Crystal  Symmetry  Method  Result  experiment
trigonal RhFeF6  #163  r2SCAN+U  average on-site plus induced spin moment μs per Fe 5 Bohr magnetons  -
hexagonal MoBr3  #193  r2SCAN+U+rVV10  E above hull 31 meV atom⁻¹; crystal density 4.66 g/cm^3  density 4.89 g/cm³ (hexagonal, 298 K)